Computed values

r2SCAN meta-GGA run on thorium beryllium germanide (ThBe₂Ge₂) in I4/mmm finished: total magnetic moment = 0.00 μB/formula unit
r2SCAN meta-GGA run on intermetallic Mn₄ZnGa in P3m1 (remark: the magnetic order is undecided) finished: total magnetic moment = 7.30 μB/formula unit
r2SCAN meta-GGA run on yttrium rhodium iridium boride (Y₂Rh₃Ir₂B₄) in Fmmm finished: total magnetic moment = 0.00 μB/formula unit
r2SCAN meta-GGA run on cesium lithium strontium silicide (Cs₃LiSr₆Si₁₆) in I-42d finished: total magnetic moment = 0.00 μB/formula unit
MS-B86bl run on manganese titanium fluoride (MnTiF₆) in Fm-3m (remark: other calculations of this phase find no net moment) finished: total magnetic moment = 5.00 μB/formula unit
r2SCAN meta-GGA run on calcium arsenide (Ca₂As) in I4/mmm finished: total magnetic moment = 0.00 μB/formula unit
DFT-LDA run on Co7Ge2Si2 in P3m1 (remark: another spin order may be lower) finished: total magnetic moment = 1.06 μB/formula unit
r2SCAN meta-GGA run on yttrium zirconium ruthenium oxide (Y₁₆ZrRu₁₅O₄₈) in P-1 (remark: the magnetic order is undecided) finished: total magnetic moment = 14.00 μB/formula unit
r2SCAN meta-GGA run on intermetallic ScMnCo in Imma (remark: not the ground state) finished: total magnetic moment = 2.47 μB/formula unit
TPSS run on FeMn2CGa in P4/mmm finished: total magnetic moment = 4.53 μB/formula unit
optB86b-vdW run on ZrNF in P21/m finished: total magnetic moment = 0.00 μB/formula unit
r2SCAN+U run on magnesium titanium oxide (Mg₅Ti₁₃O₃₀) in Cm finished: total magnetic moment = 2.00 μB/formula unit
HSE06 hybrid DFT run on lambda-Ta₂O₅ in Pbam finished: total magnetic moment = 0.00 μB/formula unit
PW91 run on L12 PtNi₃ finished: total magnetic moment = 2.47 μB/formula unit
HSEsol run on sodium indium aluminum telluride (Na₂InAlTe₄) in I-4 finished: total magnetic moment = 0.00 μB/formula unit
r2SCAN meta-GGA run on intermetallic Fe₂PtNi₃ in P4/mmm (remark: another spin order may be lower) finished: total magnetic moment = 7.98 μB/formula unit
r2SCAN meta-GGA run on indium titanium aluminum antimonide (InTiAl₂Sb₄) in I-4 (remark: another spin order may be lower) finished: total magnetic moment = 1.00 μB/formula unit
HSE06 hybrid DFT run on calcium iron oxide (Ca₂Fe₂O₅) in P-3m1 finished: total magnetic moment = 0.00 μB/formula unit
r2SCAN meta-GGA run on Ti₂MoIr₂CoAl₂ in P-4m2 (remark: doubtful) finished: total magnetic moment = 0.41 μB/formula unit
HSE06 hybrid DFT run on intermetallic Ni₅AuIn₂ in I4/mmm (remark: another spin order may be lower) finished: total magnetic moment = 3.15 μB/formula unit
r2SCAN+rVV10 run on Ba₂Be₃N₃Cl in P321 finished: total magnetic moment = 0.00 μB/formula unit
DFT (PBEsol) run on intermetallic Pd₅Ni₄ in I4/mmm finished: total magnetic moment = 4.60 μB/formula unit
AM05 run on intermetallic TiWAl₂Co₂ in P-4m2 finished: total magnetic moment = 0.00 μB/formula unit
r2SCAN meta-GGA run on H5P3O10 in P1 finished: total magnetic moment = 0.00 μB/formula unit
r2SCAN meta-GGA run on palladium tin phosphide (Pd₅SnP) in P4/mmm finished: total magnetic moment = 0.00 μB/formula unit
HSE06 hybrid DFT run on lanthanum scandium telluride (LaSc₃Te₆) in Cmc2₁ finished: total magnetic moment = 0.00 μB/formula unit
r2SCAN+rVV10 run on AgGeSb₂ in P6₃/mmc finished: total magnetic moment = 0.00 μB/formula unit
PBE0 run on AgZn7Hf8F48 in P-1 (remark: the magnetic order is undecided) finished: total magnetic moment = 1.00 μB/formula unit
r2SCAN meta-GGA run on intermetallic Co₂Ni₃Zn₅ in C222₁ finished: total magnetic moment = 0.00 μB/formula unit
PBEsol+SOC run on Mn₆SSe₂Te₃ in Pm (remark: not the ground state) finished: total magnetic moment = 29.63 μB/formula unit
r2SCAN meta-GGA run on sodium zinc cobalt oxide (Na₂ZnCo₂O₅) in Cm finished: total magnetic moment = 0.00 μB/formula unit
r2SCAN meta-GGA run on TaRu2 in Pnma finished: total magnetic moment = 0.00 μB/formula unit